Calculated properties

We ran r2SCAN + SOC on orthorhombic CuSbTe2 (Pnma) and found that its magnitude of the valence-band spin splitting is 0.00 meV, its valence-band spin-splitting coefficient α is 0.00 eV Å, its conduction-band spin splitting Δc is 0.00 meV and its spin-splitting parameter α of the conduction band is 0.00 eV Å.
When monoclinic Al2Si2O5(OH)4 (Cc) is calculated with r2SCAN + SOC, the magnitude of the valence-band spin splitting is 1 meV and the conduction-band spin splitting Δc is 0.00 meV.
We ran r2SCAN + SOC on C10H11ClN3O4P (P-1) and found that its magnitude of the valence-band spin splitting is 0.00 meV, its valence-band spin-splitting coefficient α is 0.00 eV Å, its conduction-band spin splitting Δc is 0.00 meV and its spin-splitting parameter α of the conduction band is 0.00 eV Å.
We ran r2SCAN + SOC on orthorhombic K5HCl4 (Immm) and found that its magnitude of the valence-band spin splitting is 0.00 meV, its valence-band spin-splitting coefficient α is 0.00 eV Å, its conduction-band spin splitting Δc is 0.00 meV and its spin-splitting parameter α of the conduction band is 0.00 eV Å.
We ran r2SCAN + SOC on SrThNb2O8 (I-4) and found that its magnitude of the valence-band spin splitting is 95 meV and its conduction-band spin splitting Δc is 0.00 meV.
When monoclinic KAgPS3 (C2/m) is calculated with r2SCAN + SOC, the magnitude of the valence-band spin splitting is 0.00 meV, the valence-band spin-splitting coefficient α is 0.00 eV Å, the conduction-band spin splitting Δc is 0.00 meV and the spin-splitting parameter α of the conduction band is 0.00 eV Å.
We ran r2SCAN + SOC on monoclinic ordered HfPtSn0.5Ge0.5 (Pm) and found that its magnitude of the valence-band spin splitting is 20 meV, its conduction-band spin splitting Δc is 4 meV and its spin-splitting parameter α of the conduction band is 0.15 eV Å.
We ran r2SCAN + SOC on monoclinic Th(AsO4)Cl (C2/m) and found that its magnitude of the valence-band spin splitting is 0.00 meV, its valence-band spin-splitting coefficient α is 0.00 eV Å, its conduction-band spin splitting Δc is 0.00 meV and its spin-splitting parameter α of the conduction band is 0.00 eV Å.
When Ag2SeO4 (I-42m) is calculated with r2SCAN + SOC, the magnitude of the valence-band spin splitting is 0.00 meV and the conduction-band spin splitting Δc is 0.00 meV.
We ran r2SCAN + SOC on monoclinic Cs5RbCl6 (C2/m) and found that its magnitude of the valence-band spin splitting is 0.00 meV, its valence-band spin-splitting coefficient α is 0.00 eV Å, its conduction-band spin splitting Δc is 0.00 meV and its spin-splitting parameter α of the conduction band is 0.00 eV Å.
We ran r2SCAN + SOC on triclinic C24H38N2O4 (P-1) and found that its magnitude of the valence-band spin splitting is 0.00 meV, its valence-band spin-splitting coefficient α is 0.00 eV Å, its conduction-band spin splitting Δc is 0.00 meV and its spin-splitting parameter α of the conduction band is 0.00 eV Å.
We ran r2SCAN + SOC on monoclinic NaHSO4 (P21/c) and found that its magnitude of the valence-band spin splitting is 0.00 meV, its valence-band spin-splitting coefficient α is 0.00 eV Å, its conduction-band spin splitting Δc is 0.00 meV and its spin-splitting parameter α of the conduction band is 0.00 eV Å.
When monoclinic CaLa2HfO6 (P21/c) is calculated with r2SCAN + SOC, the magnitude of the valence-band spin splitting is 0.00 meV, the valence-band spin-splitting coefficient α is 0.00 eV Å, the conduction-band spin splitting Δc is 0.00 meV and the spin-splitting parameter α of the conduction band is 0.00 eV Å.
We ran r2SCAN + SOC on trigonal BiSnSbO6 (P312) and found that its magnitude of the valence-band spin splitting is 1 meV, its conduction-band spin splitting Δc is 5 meV and its spin-splitting parameter α of the conduction band is 0.17 eV Å.
We ran r2SCAN + SOC on monoclinic Ge5F12 (P21/c) and found that its magnitude of the valence-band spin splitting is 0.00 meV, its valence-band spin-splitting coefficient α is 0.00 eV Å, its conduction-band spin splitting Δc is 0.00 meV and its spin-splitting parameter α of the conduction band is 0.00 eV Å.
When tetragonal SiC (P42/mnm) is calculated with r2SCAN + SOC, the magnitude of the valence-band spin splitting is 0.00 meV, the valence-band spin-splitting coefficient α is 0.00 eV Å, the conduction-band spin splitting Δc is 0.00 meV and the spin-splitting parameter α of the conduction band is 0.00 eV Å.
We ran r2SCAN + SOC on orthorhombic CsHgAuS2 (Cmme) and found that its magnitude of the valence-band spin splitting is 0.00 meV, its valence-band spin-splitting coefficient α is 0.00 eV Å, its conduction-band spin splitting Δc is 0.00 meV and its spin-splitting parameter α of the conduction band is 0.00 eV Å.
When monoclinic H3O2 (C2/c) is calculated with r2SCAN + SOC, the magnitude of the valence-band spin splitting is 0.00 meV, the valence-band spin-splitting coefficient α is 0.00 eV Å, the conduction-band spin splitting Δc is 0.00 meV and the spin-splitting parameter α of the conduction band is 0.00 eV Å.
We ran r2SCAN + SOC on monoclinic Rb2Mg3O4 (C2/c) and found that its magnitude of the valence-band spin splitting is 0.00 meV, its valence-band spin-splitting coefficient α is 0.00 eV Å, its conduction-band spin splitting Δc is 0.00 meV and its spin-splitting parameter α of the conduction band is 0.00 eV Å.
When monoclinic C8H24Br2N4 (P21/c) is calculated with r2SCAN + SOC, the magnitude of the valence-band spin splitting is 0.00 meV, the valence-band spin-splitting coefficient α is 0.00 eV Å, the conduction-band spin splitting Δc is 0.00 meV and the spin-splitting parameter α of the conduction band is 0.00 eV Å.
When monoclinic Nb12O29(SeO4) (C2) is calculated with r2SCAN + SOC, the magnitude of the valence-band spin splitting is 1 meV and the conduction-band spin splitting Δc is 0.00 meV.
When monoclinic Rb5KBr6 (C2/m) is calculated with r2SCAN + SOC, the magnitude of the valence-band spin splitting is 0.00 meV, the valence-band spin-splitting coefficient α is 0.00 eV Å, the conduction-band spin splitting Δc is 0.00 meV and the spin-splitting parameter α of the conduction band is 0.00 eV Å.
When orthorhombic NaMoO2(AsO4) (Pca21) is calculated with r2SCAN + SOC, the magnitude of the valence-band spin splitting is 0.00 meV and the conduction-band spin splitting Δc is 0.00 meV.
When orthorhombic YAlTe3 (Ama2) is calculated with r2SCAN + SOC, the magnitude of the valence-band spin splitting is 2 meV, the valence-band spin-splitting coefficient α is 0.10 eV Å, the conduction-band spin splitting Δc is 0.00 meV and the spin-splitting parameter α of the conduction band is 0.24 eV Å.
We ran r2SCAN + SOC on monoclinic K2Ti8O17 (C2/m) and found that its magnitude of the valence-band spin splitting is 0.00 meV, its valence-band spin-splitting coefficient α is 0.00 eV Å, its conduction-band spin splitting Δc is 0.00 meV and its spin-splitting parameter α of the conduction band is 0.00 eV Å.
When orthorhombic Rb3AcO3 (Imma) is calculated with r2SCAN + SOC, the magnitude of the valence-band spin splitting is 0.00 meV, the valence-band spin-splitting coefficient α is 0.00 eV Å, the conduction-band spin splitting Δc is 0.00 meV and the spin-splitting parameter α of the conduction band is 0.00 eV Å.
When monoclinic Ba2ZnBiP (P21/m) is calculated with r2SCAN + SOC, the magnitude of the valence-band spin splitting is 0.00 meV, the valence-band spin-splitting coefficient α is 0.00 eV Å, the conduction-band spin splitting Δc is 0.00 meV and the spin-splitting parameter α of the conduction band is 0.00 eV Å.
When rhombohedral Ac2TiP2N6 (R-3m) is calculated with r2SCAN + SOC, the magnitude of the valence-band spin splitting is 0.00 meV, the valence-band spin-splitting coefficient α is 0.00 eV Å, the conduction-band spin splitting Δc is 0.00 meV and the spin-splitting parameter α of the conduction band is 0.00 eV Å.
We ran r2SCAN + SOC on monoclinic Ba2In(OH)7 (C2/c) and found that its magnitude of the valence-band spin splitting is 0.00 meV, its valence-band spin-splitting coefficient α is 0.00 eV Å, its conduction-band spin splitting Δc is 0.00 meV and its spin-splitting parameter α of the conduction band is 0.00 eV Å.
We ran r2SCAN + SOC on antifluorite (NH4)2TeBr6 and found that its magnitude of the valence-band spin splitting is 0.00 meV, its valence-band spin-splitting coefficient α is 0.00 eV Å, its conduction-band spin splitting Δc is 0.00 meV and its spin-splitting parameter α of the conduction band is 0.00 eV Å.
When rhombohedral Zn2In2Se5 (R3m) is calculated with r2SCAN + SOC, the magnitude of the valence-band spin splitting is 0.00 meV, the conduction-band spin splitting Δc is 0.00 meV and the spin-splitting parameter α of the conduction band is 0.40 eV Å.
We ran r2SCAN + SOC on monoclinic Sr4P2O (P21/m) and found that its magnitude of the valence-band spin splitting is 0.00 meV, its valence-band spin-splitting coefficient α is 0.00 eV Å, its conduction-band spin splitting Δc is 0.00 meV and its spin-splitting parameter α of the conduction band is 0.00 eV Å.